DFT results

tetragonal InLiGe2P4 (I-4, No. 82) / r²SCAN+rVV10 / volume of the unit cell 340.0 Å³ / number of formula units Z 2
tetragonal Ba3Ge2O7 (I4/mmm, No. 139) / r²SCAN / cell volume (Z = 2) 327.8 Å³ / volume per atom 13.66 Å³
orthorhombic GaAu3La4 (Pmm2, No. 25) / PET-OMat-S (machine-learned potential) / volume of the conventional unit cell 224.2 Å³ / number of formula units Z 1
SrCa2Zn9 (R-3m) / HSE / cell volume V (hexagonal axes, 36 atoms) 714.6 Å³
tetragonal SnPt2Sr5 (I4/mcm, No. 140) / r²SCAN / unit cell volume 1046 Å³ / number of atoms in the cell 32
monoclinic Ca2I3Br (C2/m, No. 12) / GGA-PBEsol / unit cell volume 912.1 Å³ / number of formula units Z 4
orthorhombic BiLi4Cs2Sb (Pmm2, No. 25) / SevenNet-0 (machine-learned potential) / cell volume V 257.2 Å³ / number of atoms in the cell 8
BaSr2Au (R-3m) / r²SCAN / unit cell volume (hexagonal axes) 586.8 Å³ / number of formula units Z 3
cubic LaAl (Pm-3m, No. 221) / HISS / unit cell volume 55.13 Å³ / number of atoms in the cell 2
CaSiAs2 (I-42d) / r²SCAN / volume of the unit cell 386.3 Å³ / number of atoms in the cell 16
CoAu3Cu (C2/c) / GGA-PBEsol (remark: not the ground state) / volume of the unit cell 293.9 Å³ / number of atoms in the cell 20
hexagonal WZr2C3 (P63/mmc, No. 194) / r²SCAN / cell volume (12 atoms) 143.0 Å³
orthorhombic ZnKCl3 (Cmc21, No. 36) / rVV10 / unit cell volume (20 atoms) 580.8 Å³ / volume per atom 29.04 Å³
zinc-blende SrO / AFQMC / unit cell volume 173.8 Å³ / number of formula units Z 4
monoclinic ZnCd2MgS4 (Pm, No. 6) / GGA-PBEsol / cell volume (8 atoms) 182.0 Å³ / volume per atom 22.74 Å³
tetragonal SnGeSi4N8 (I-4, No. 82) / vdW-DF-cx / volume of the unit cell 306.1 Å³ / number of formula units Z 2